Calculated properties

When Ca8Mg6AlCd (Cmmm) is calculated with DFT (PBEsol), the unit cell volume is 921.9 Å³, the number of formula units Z is 2 and the volume per atom is 28.81 Å³. We ran SCAN+rVV10 on CsClF6 (R-3m) and found that its unit cell volume (hexagonal axes, Z = 3) is 398.3 Å³. We ran rev-vdW-DF2 on Ge1 S1 Sc4 Te6 (#164) and found that its unit cell volume is 331.7 Å³ and its number of formula units Z is 1. We ran DFT (PBE) on MoCl$_{3}$·H$_{2}$O (#2) and found that its unit cell volume is 303.4 Å³ and its number of formula units Z is 2.